Calculations on PSeS$_3$ (P2$_1$/c) with r2SCAN+rVV10 shifted to the HSE06 gap yield a calculated optical absorption onset relative to E$_g$ of 0.21 eV, an absorption threshold for vertical transitions at α = 10 μm⁻¹ of 3.18 eV, an α$_{direct}$ at λ = 589 nm of 0.00 per μm and a maximum theoretical PV efficiency for a 0.5-micrometer-thick absorber (direct absorption only) of 7.8 %.

Calculations on Cs3TlTe4 (Immm) with r2SCAN+rVV10 shifted to the HSE06 gap yield a calculated optical absorption onset relative to E$_g$ of 0.20 eV, an absorption threshold for vertical transitions at α = 10 μm⁻¹ of 1.90 eV and a maximum theoretical PV efficiency for a 0.5-micrometer-thick absorber (direct absorption only) of 16.1 %.

With r2SCAN shifted to the HSE06 gap with spin–orbit coupling, we obtain for BiSrNa (P$\bar{6}$2m) a calculated optical absorption onset relative to E$_g$ of 0.25 eV, an absorption threshold for vertical transitions at α = 10 μm⁻¹ of 1.68 eV, an α$_{direct}$ at λ = 589 nm of 32 per μm and a maximum theoretical PV efficiency for a 0.5-micrometer-thick absorber (direct absorption only) of 6.6 %.

With r2SCAN shifted to the HSE06 gap, we obtain for Zn2SnSiAs4 (I-42m) a calculated optical absorption onset relative to E$_g$ of 0.11 eV, an absorption threshold for vertical transitions at α = 10 μm⁻¹ of 1.88 eV, an α$_{direct}$ at λ = 589 nm of 16 per μm and a maximum theoretical PV efficiency for a 0.5-micrometer-thick absorber (direct absorption only) of 22.3 %.

Calculations on SrMnCr2O8 (P-3m1) with r2SCAN+U shifted to the HSE06 gap yield a calculated optical absorption onset relative to E$_g$ of 0.03 eV, an absorption threshold for vertical transitions at α = 10 μm⁻¹ of 2.86 eV, an α$_{direct}$ at λ = 589 nm of 0.00 per μm and a maximum theoretical PV efficiency for a 0.5-micrometer-thick absorber (direct absorption only) of 7.6 %.

With r2SCAN shifted to the HSE06 gap, we obtain for U$_2$SrS$_5$ (P2$_1$/c) a calculated optical absorption onset relative to E$_g$ of 0.00 eV, an absorption threshold for vertical transitions at α = 10 μm⁻¹ of 1.68 eV, an α$_{direct}$ at λ = 589 nm of 15 per μm and a maximum theoretical PV efficiency for a 0.5-micrometer-thick absorber (direct absorption only) of 29.5 %.

Calculations on yttrium fluoroselenide (P$\bar{6}$m2) with r2SCAN shifted to the HSE06 gap yield a calculated optical absorption onset relative to E$_g$ of 0.04 eV, an absorption threshold for vertical transitions at α = 10 μm⁻¹ of 3.94 eV, an α$_{direct}$ at λ = 589 nm of 0.00 per μm and a maximum theoretical PV efficiency for a 0.5-micrometer-thick absorber (direct absorption only) of 14.7 %.

Calculations on IrY$_2$O$_6$ (P4$_2$/mnm) with r2SCAN shifted to the HSE06 gap yield a calculated optical absorption onset relative to E$_g$ of 0.11 eV, an absorption threshold for vertical transitions at α = 10 μm⁻¹ of 2.32 eV, an α$_{direct}$ at λ = 589 nm of 9.0 per μm and a maximum theoretical PV efficiency for a 0.5-micrometer-thick absorber (direct absorption only) of 23.7 %.